DFT results

We ran r²SCAN on SiF4 (I-43m) and found that its unit cell volume is 154.7 Å³, its number of atoms in the cell is 10 and its volume per atom is 15.47 Å³.
When La6FeRuBi2 (R3m) is calculated with HSEsol+SOC, the unit cell volume (hexagonal axes, Z = 3) is 890.0 Å³.
We ran GGA-PBEsol on HgMg3Se4 (P-43m, No. 215) and found that its volume of the unit cell is 214.4 Å³ and its number of formula units Z is 1.
When AgAu2Nb (R3m, No. 160) is calculated with MACE-MPA-0 (machine-learned potential), the unit cell volume (hexagonal axes) is 215.9 Å³ and the number of atoms in the cell is 12.